DFT results

Stillinger-Weber (force field) gives the cadmium mercury telluride Cd$_{2}$Hg$_{3}$Te$_{5}$ in I$\bar{4}$m2, No. 119 a conventional cell volume of 676.2 Å³ and a number of atoms in the cell of 20.
EAM (force field) predicts that Ta$_{11}$Mo intermetallic in Cmmm, No. 65 has a cell volume V of 426.5 Å³ and a number of formula units Z of 2.
GGA-PBEsol predicts that the thallium lithium gallium fluoride Tl$_{2}$LiGaF$_{6}$ in Fm$\bar{3}$m, No. 225 has a unit cell volume of 548.3 Å³, a number of atoms in the cell of 40 and a volume per atom of 13.71 Å³.
PET-OMat-S (machine-learned potential) gives the silver bismuth sulfide AgBiS in Pnma, No. 62 a conventional cell volume (Z = 4) of 348.2 Å³.